First-principles data

formula	space group	functional	separation between the lowest conduction band and the next one of the same spin [eV]	effective mass (holes) [m0]	valence-band density-of-states effective mass [m0]	Nv at 300 K [cm^-3]	separation of the two highest valence bands in the VBM spin channel [eV]
FeAlF6	R-3	r2SCAN+U	0.00	43	34	4.9e+21	0.00